DFT results

formula  space group  system  theory  E_surf [J/m^2]
Fe3Co  Cmcm  (010) surface, ending in Fe3Co over Fe3Co  DFT (r2SCAN)  2.64
(210) orthorhombic Gd7HfV7SiO32 surface  Fmm2  -  DFT (r2SCAN)  0.89